DFT results

crystal, symmetry, method, remark, result
TiSn2Se6, P-3m1, PBE+rVV10L, -, volume of the unit cell (9 atoms) 227.5 Å³; volume per atom 25.27 Å³
SnSi2N4, Fd-3m, r2SCAN, -, cell volume V 548.2 Å³; number of formula units Z 8
rhombohedral barium titanium oxide, R3m, r2SCAN, -, "unit cell volume (hexagonal axes, 15 atoms) 194.9 Å³"
Pd3TeS3Se2, P3m1, r²SCAN+D3(BJ), -, cell volume V (9 atoms) 170.7 Å³; volume per atom 18.97 Å³
NbSCl2, C2, r²SCAN+rVV10, -, unit cell volume (16 atoms) 373.1 Å³; volume per atom 23.32 Å³
YZr3N4, P63/mmc, PET-OMAD-S (machine-learned potential), -, unit cell volume (16 atoms) 196.7 Å³
TaRuB, Pmma, r2SCAN, -, cell volume V (18 atoms) 217.6 Å³
ZrSi7C4Ge4, P3m1, GFN1-xTB (tight binding), -, conventional cell volume 259.0 Å³; number of formula units Z 1
Hf2ZrSnO8, Cm, r2SCAN, -, cell volume V (Z = 2) 336.9 Å³
Nb2WRu4Co, C2/m, r2SCAN, -, cell volume 231.7 Å³; number of atoms in the cell 16
calcium tungsten oxide (CaWO4), I4_1/a, HSE06, -, volume of the unit cell 315.8 Å³; number of formula units Z 4
Ca3MgO, Pm-3m, r2SCAN, -, unit cell volume 121.9 Å³; number of formula units Z 1
BiRhO3, R3c, r2SCAN, -, "cell volume V (hexagonal axes, 30 atoms) 371.4 Å³; volume per atom 12.38 Å³"
LaScGa2, Fm-3m, PET-OMAD-S (machine-learned potential), -, unit cell volume (Z = 4) 350.4 Å³
SrAg5, F-43m, vdW-DF-cx, -, cell volume V (Z = 4) 484.6 Å³
CdAlSbTe, R3m, PBEsol, -, volume of the unit cell (hexagonal axes) 377.8 Å³; number of atoms in the cell 12
PtPdSi, P4/nmm, HSE06, -, cell volume V (6 atoms) 86.52 Å³
LaAu, Cmcm, PBE, -, unit cell volume 223.5 Å³; number of formula units Z 4
rock-salt hafnium monocarbide, Fm-3m, PBEsol, -, conventional cell volume (Z = 4) 98.50 Å³
CdHgTe2, P3m1, Stillinger-Weber (force field), -, unit-cell volume 135.4 Å³; number of formula units Z 1; volume per atom 33.85 Å³
BeZn4SSe4, R3m, PBEsol, -, "unit cell volume (hexagonal axes, Z = 3) 618.6 Å³; volume per atom 20.62 Å³"
HfRh2B2, Cc, r2SCAN, -, conventional cell volume (20 atoms) 235.0 Å³; volume per atom 11.75 Å³
Os2TiGa, Fm-3m, r2SCAN, -, conventional cell volume 226.7 Å³; number of formula units Z 4
CdBi2PbO6, R3, HSE06, -, unit cell volume (hexagonal axes) 463.5 Å³; number of formula units Z 3
TaPSe, Immm, SevenNet-0 (machine-learned potential), -, cell volume V (Z = 4) 215.5 Å³; volume per atom 17.96 Å³
4H-carborundum, -, RPBE, -, unit cell volume (Z = 4) 85.51 Å³
WO2, P21/m, r2SCAN, -, volume of the unit cell 148.0 Å³; number of atoms in the cell 12; volume per atom 12.33 Å³
ErNiO2, R-3m, PBEsol, not the ground state, "unit-cell volume (hexagonal axes, 12 atoms) 174.8 Å³"
HgMnTc2O8, P-3m1, r²SCAN+U+rVV10, -, volume of the unit cell 219.6 Å³; number of atoms in the cell 12
magnesium nitride chloride (Mg2NCl), P3m1, r2SCAN, -, unit cell volume 59.32 Å³; number of formula units Z 1
MgLi2PbS4, I-42m, HSE06, -, volume of the unit cell (16 atoms) 362.1 Å³
Hf3Pt2PdAl3, P-62m, HSE06, -, unit cell volume 156.6 Å³; number of atoms in the cell 9